{"formula": "BiMgAsO₄", "sg": "No. 8", "xc": "r²SCAN", "remark": "doubtful: the cell and its end members may not have kept one structure", "mixing enthalpy with respect to C2/m MgBi₂O₄ and C2/m MgAs₂O₄ [meV atom⁻¹]": 35.38}